{"compound": "tetragonal Ti5Al2Sb", "space_group": "No. 140", "method": "r²SCAN", "absolute value of the nuclear quadrupole coupling constant of antimony [MHz]": 25.9, "max. NQR freq. (Sb) [MHz]": 7.74}
{"compound": "tetragonal BaSrRuO4", "space_group": "No. 107", "method": "r²SCAN", "absolute value of the nuclear quadrupole coupling constant of strontium [MHz]": 12.5, "max. NQR freq. (Sr) [MHz]": 2.08, "principal EFG component Vzz at the Ru site [×10²¹ V/m²]": -4.18, "EFG asymmetry parameter η at the Ru site": 0.00, "absolute value of the nuclear quadrupole coupling constant of ruthenium [MHz]": 46.5, "max. NQR freq. (Ru) [MHz]": 13.9}
{"compound": "ScHCl", "space_group": "R-3m", "method": "r2SCAN+rVV10", "absolute value of the nuclear quadrupole coupling constant of hydrogen [MHz]": 0.0071, "max. NQR freq. (H) [MHz]": 0.0053, "principal EFG component Vzz at the Cl site [×10²¹ V/m²]": 0.60, "EFG asymmetry parameter η at the Cl site": 0.00, "absolute value of the nuclear quadrupole coupling constant of chlorine [MHz]": 1.18, "max. NQR freq. (Cl) [MHz]": 0.589}
{"compound": "hexagonal Hf3Ti3CoTe2", "space_group": "No. 189", "method": "r²SCAN", "absolute value of the nuclear quadrupole coupling constant of titanium [MHz]": 14.3, "max. NQR freq. (Ti) [MHz]": 2.95, "principal EFG component Vzz at the Co site [×10²¹ V/m²]": 2.98, "EFG asymmetry parameter η at the Co site": 0.01, "absolute value of the nuclear quadrupole coupling constant of cobalt [MHz]": 30.3, "max. NQR freq. (Co) [MHz]": 6.49}